Simulation summary

We ran r2SCAN+rVV10 on AlSiSe₃ (P-31m) (600 K) and found that its a-axis κ_ph within one 100 nm crystallite is 4.0 W m-1 K-1, its b-axis lattice thermal conductivity of a single 100 nm grain is 4.0 W m-1 K-1 and its single-grain lattice thermal conductivity κ_l (c axis, 100 nm grain) is 0.54 W m-1 K-1.